{"formula": "WNi4", "sg": "I4/m", "case": "neutral W vacancy, W-rich", "xc": "r²SCAN", "unrelaxed formation energy [eV]": 3.51}
{"formula": "VAu4", "sg": "I4/m", "case": "neutral vanadium monovacancy, V-rich conditions", "xc": "r²SCAN", "unrelaxed formation energy [eV]": 0.85, "change of net moment [μB]": 2.7}
{"formula": "Ni2TiGe", "sg": "Fm-3m", "case": "neutral Ti monovacancy, Ti-rich conditions", "xc": "r²SCAN", "unrelaxed formation energy [eV]": 2.15, "change of net moment [μB]": 0.0}
{"formula": "Y3Ru", "sg": "Pnma", "case": "neutral Ru vacancy, Ru-rich", "xc": "r²SCAN", "unrelaxed formation energy [eV]": 1.94, "change of net moment [μB]": 0.0}
{"formula": "Cu2MgSiTe4", "sg": "I-42m", "case": "neutral Si vacancy, Si-rich", "xc": "r²SCAN+rVV10", "unrelaxed formation energy [eV]": 2.35}
{"formula": "inverse perovskite Sc3AlN", "case": "neutral Sc monovacancy, Sc-rich conditions", "xc": "r²SCAN", "unrelaxed formation energy [eV]": 2.98, "change of net moment [μB]": 0.0}
{"formula": "perovskite SrIrO3", "case": "neutral O monovacancy, Wyckoff 8d, x = 0.21, y = 0.54, z = 0.71, oxygen-rich growth", "xc": "r²SCAN", "unrelaxed formation energy [eV]": 3.76, "change of net moment [μB]": 0.0}
{"formula": "TlNbOBr4", "sg": "C2", "case": "neutral Br monovacancy, 4c position, (x, y, z) = (0.14, 0.49, 0.34), bromine-rich environment", "xc": "r²SCAN+rVV10", "unrelaxed formation energy [eV]": 2.73}
{"formula": "hexagonal BaTiSe3", "case": "neutral Se monovacancy, Se-rich conditions", "xc": "r²SCAN+rVV10", "remark": "Another defect let the crystal relax to a form that is 11 meV per atom lower, so the crystal is unstable at 0 K, and these numbers are for the undistorted form", "unrelaxed formation energy [eV]": 2.02}
{"formula": "monoclinic GaTe", "sg": "C2/m", "case": "neutral Ga vacancy, site 4i at 0.26 0 0.7, Ga-rich", "xc": "r²SCAN+rVV10", "unrelaxed formation energy [eV]": 2.74}
{"formula": "PdSe2", "sg": "C2/c", "case": "neutral Pd vacancy, Pd-rich", "xc": "r²SCAN", "unrelaxed formation energy [eV]": 2.19, "change of net moment [μB]": 0.0}
{"formula": "Lu3ScO6", "sg": "R-3", "case": "neutral O monovacancy, 18f (0.03, 0.21, 0.4), under oxygen-rich growth conditions", "xc": "r²SCAN", "unrelaxed formation energy [eV]": 7.05, "change of net moment [μB]": 0.0}
{"formula": "WMo3Se8", "sg": "P-6m2", "case": "neutral Se monovacancy, Wyck. 2h, x/a = 1/3, y/b = 2/3, z/c = 0.44, Se-rich chemical potentials", "xc": "r²SCAN+rVV10", "unrelaxed formation energy [eV]": 3.26, "change of net moment [μB]": 0.0}
{"formula": "Ba8RhPd5", "sg": "I-4", "case": "neutral Pd monovacancy, Wyckoff position 8g (0.12, 0.25, 0.62), Pd-rich limit", "xc": "r²SCAN", "unrelaxed formation energy [eV]": 1.01, "change of net moment [μB]": 0.0}
{"formula": "Na8SnSb4", "sg": "Fd-3m", "case": "neutral Sb monovacancy, Sb-rich conditions", "xc": "r²SCAN+rVV10", "unrelaxed formation energy [eV]": 1.92}